BaRh$_{2}$Sn$_{3}$ in Cmcm was studied in DFT-r2SCAN, where its E$_{hull}$ equals 57 meV/atom, its cohesive energy equals 4.36 eV per atom, its electronic density of states at the Fermi level N(E$_{F}$) equals 0.38 per eV per atom, its bare electronic specific heat coefficient γ equals 5.34 mJ/(mol K²), its density ρ equals 8.23 g/cm^3 and its ΔH$_{f}$ (incl. SOC) equals -0.571 eV per atom. Within DFT-r2SCAN, K2CaAtO6 in Fm-3m, no. 225 is found to have an E$_{hull}$ of 74 meV/atom, an electronic density of states at the Fermi level N(E$_{F}$) of 0.54 per eV per atom, a bare electronic specific heat coefficient γ of 12.6 mJ/(mol K²), a density ρ of 4.53 g/cm^3 and a ΔH$_{f}$ (incl. SOC) of -1.270 eV per atom. Within PET-OMAD-S (machine-learned potential), ZrPd$_{2}$Si$_{2}$ in I4/mmm is found to have a min. optical phonon freq. at Γ (imag. as negative) of 105.9 cm^-1, a mean coefficient of linear thermal expansion at T = 300 K of 9.799 ppm/°C, a Grüneisen parameter at 300 K of 2.031, a C$_{p}$(300 K) of 113.85 J/(mol K) and a standard entropy at 298.15 K of 146.10 J/(mol K). YNi$_{2}$GeP in I4mm (on the lattice of YRu2GeP) was studied in PBEsol+DMFT, where its γ equals 5.920 mJ/(mol K²). Within DFT-r2SCAN, Mg$_{3}$Al$_{2}$N$_{4}$ in C2/c is found to have a S$_{vib}$ at 50 K of 2.7 J/(mol K), a S$_{vib}$ at 100 K of 18.0 J/(mol K), a S$_{vib}$ at 200 K of 70.2 J/(mol K), a S$_{vib}$ at 298 K of 123.3 J/(mol K), a S$_{vib}$ at 600 K of 251.1 J/(mol K) and a S$_{vib}$ at 1000 K of 358.2 J/(mol K). Zr$_{3}$NiPd$_{2}$Zn$_{3}$ in P$\bar{6}$2m was studied in DFT-r2SCAN, where its E$_{hull}$ equals 26 meV/atom, its cohesive energy equals 4.34 eV per atom, its electronic density of states at the Fermi level N(E$_{F}$) equals 0.70 per eV per atom, its bare electronic specific heat coefficient γ equals 14.94 mJ/(mol K²) and its density ρ equals 8.20 g/cm^3. ZnCrF$_{6}$ in R$\bar{3}$ was studied in r²SCAN+U, where its heat capacity C$_{v}$ at 50 K equals 28.8 J/(mol K), its heat capacity C$_{v}$ at 100 K equals 77.6 J/(mol K), its heat capacity C$_{v}$ at 200 K equals 136.8 J/(mol K), its heat capacity C$_{v}$ at 298 K equals 164.0 J/(mol K), its heat capacity C$_{v}$ at 600 K equals 188.8 J/(mol K) and its heat capacity C$_{v}$ at 1000 K equals 195.2 J/(mol K). Hf$_{3}$Zr$_{3}$MnSn$_{2}$ in P$\bar{6}$2m was studied in DFT-r2SCAN, where its E$_{hull}$ equals 19 meV/atom, its cohesive energy equals 5.48 eV per atom, its electronic density of states at the Fermi level N(E$_{F}$) equals 0.67 per eV per atom, its bare electronic specific heat coefficient γ equals 14.22 mJ/(mol K²), its density ρ equals 9.39 g/cm^3 and its ΔH$_{f}$ (incl. SOC) equals -0.381 eV per atom. Within PBEsol+DMFT, TaCo$_{2}$ in Cmcm is found to have a γ of 10.452 mJ/(mol K²). TiCo$_{2}$Sn in P4/mmm (+0.5% biaxial strain in the (001) plane) was studied in PBEsol+DMFT, where its γ equals 28.368 mJ/(mol K²). NbW$_{2}$S$_{3}$Se$_{3}$ in P3m1 was studied in PBEsol+DMFT, where its γ equals 7.758 mJ/(mol K²). Within DFT-r2SCAN, Ba$_{3}$RhAu$_{2}$ in Pnma is found to have an E$_{hull}$ of 10 meV/atom, a cohesive energy of 3.66 eV per atom, an electronic density of states at the Fermi level N(E$_{F}$) of 0.55 per eV per atom, a bare electronic specific heat coefficient γ of 7.86 mJ/(mol K²), a density ρ of 7.76 g/cm^3 and a ΔH$_{f}$ (incl. SOC) of -0.589 eV per atom. TiGaSi in Cmcm (+0.8% uniaxial strain along [010]) was studied in PBEsol+DMFT, where its γ equals 4.260 mJ/(mol K²). Ca$_{4}$MnTe$_{5}$ in I$\bar{4}$ was studied in a learned potential, harmonic, at constant volume, without any electrons' part, on a structure that the potential relaxed and DFT didn't, where its harmonic heat capacity at 298 K by a learned potential equals 240 J/(mol K). Cu$_{4}$In$_{3}$AlSe$_{8}$ in P1 was studied in DFT-r2SCAN, where its S$_{vib}$ at 50 K equals 93 J/(mol K), its S$_{vib}$ at 100 K equals 240 J/(mol K), its S$_{vib}$ at 200 K equals 462 J/(mol K), its S$_{vib}$ at 298 K equals 610 J/(mol K), its S$_{vib}$ at 600 K equals 882 J/(mol K) and its S$_{vib}$ at 1000 K equals 1083 J/(mol K). Within DFT-r2SCAN, Pd$_{8}$InGa$_{2}$ in C2/m is found to have an E$_{hull}$ of 35 meV/atom, a cohesive energy of 4.23 eV per atom, an electronic density of states at the Fermi level N(E$_{F}$) of 0.36 per eV per atom, a bare electronic specific heat coefficient γ of 9.2 mJ/(mol K²) and a density ρ of 10.95 g/cm^3. Ca$_{2}$MgRuO$_{6}$ in P2$_{1}$/c was studied in DFT-r2SCAN, where its heat capacity C$_{v}$ at 50 K equals 21 J/(mol K), its heat capacity C$_{v}$ at 100 K equals 73 J/(mol K), its heat capacity C$_{v}$ at 200 K equals 154 J/(mol K), its heat capacity C$_{v}$ at 298 K equals 195 J/(mol K), its heat capacity C$_{v}$ at 600 K equals 233 J/(mol K) and its heat capacity C$_{v}$ at 1000 K equals 243 J/(mol K). Within PBEsol+DMFT, NbPd4 in I4/m is found to have a γ of 7.550 mJ/(mol K²). Within PBEsol+DMFT, LaCoH5 in Immm (at 2 GPa) is found to have a γ of 3.409 mJ/(mol K²). Within PBEsol+DMFT, Ti$_{2}$HfC in P6$_{3}$/mmc is found to have a γ of 6.536 mJ/(mol K²). Within DFT-r2SCAN, Ta$_{9}$NbO$_{25}$ in I$\bar{4}$ is found to have a heat capacity C$_{v}$ at 50 K of 108 J/(mol K), a heat capacity C$_{v}$ at 100 K of 290 J/(mol K), a heat capacity C$_{v}$ at 200 K of 532 J/(mol K), a heat capacity C$_{v}$ at 298 K of 658 J/(mol K), a heat capacity C$_{v}$ at 600 K of 798 J/(mol K) and a heat capacity C$_{v}$ at 1000 K of 844 J/(mol K). La$_{2}$NiPtC in P4/mmm was studied in DFT-r2SCAN, where its E$_{hull}$ equals 77 meV/atom, its cohesive energy equals 5.78 eV per atom, its electronic density of states at the Fermi level N(E$_{F}$) equals 0.47 per eV per atom, its bare electronic specific heat coefficient γ equals 5.55 mJ/(mol K²), its density ρ equals 8.85 g/cm^3 and its ΔH$_{f}$ (incl. SOC) equals -0.602 eV per atom. Within DFT-r2SCAN, Ti$_{2}$Nb$_{4}$In$_{3}$C$_{3}$ in C2/c is found to have an E$_{hull}$ of 2 meV/atom, a cohesive energy of 6.06 eV per atom, an electronic density of states at the Fermi level N(E$_{F}$) of 0.34 per eV per atom, a bare electronic specific heat coefficient γ of 9.7 mJ/(mol K²) and a density ρ of 7.57 g/cm^3. SrRuIrGa2 in I-4m2 was studied in PBEsol+DMFT, where its γ equals 8.790 mJ/(mol K²).